Computed values

DFT (r2SCAN) gives matlockite (PbClF) a theoretical derivative of the smallest direct gap with respect to ln V of -1.61 eV and a bulk modulus under hydrostatic loading of 53.7 GPa. r2SCAN+rVV10 gives AuSbSe<sub>2</sub> (R-3m, no. 166) a theoretical derivative of the smallest direct gap with respect to ln V of 1.73 eV and a bulk modulus under hydrostatic loading of 33.6 GPa. r2SCAN+rVV10 predicts that K<sub>2</sub>HgSnSe<sub>4</sub> (I-42m, no. 121) has a theoretical derivative of the smallest direct gap with respect to ln V of -1.14 eV and a bulk modulus under hydrostatic loading of 25.5 GPa. r2SCAN+U gives SrV<sub>10</sub>O<sub>15</sub> (Cmce, no. 64) a theoretical derivative of the smallest direct gap with respect to ln V of 0.77 eV, a d(log moment)/d(log volume) of 0.34 and a bulk modulus under hydrostatic loading of 172 GPa. r2SCAN+rVV10 predicts that C<sub>14</sub>H<sub>4</sub>N<sub>2</sub>O<sub>8</sub>Zn<sub>2</sub> (P4<sub>2</sub>/mnm, no. 136) has a theoretical derivative of the smallest direct gap with respect to ln V of 0.90 eV and a bulk modulus under hydrostatic loading of 31.5 GPa. r2SCAN+rVV10 predicts that C<sub>7</sub>H<sub>8</sub>MnN<sub>4</sub>O<sub>3</sub> (P-1, no. 2) has a theoretical derivative of the smallest direct gap with respect to ln V of 2.05 eV, a d(log moment)/d(log volume) of 0.06 and a bulk modulus under hydrostatic loading of 26.3 GPa.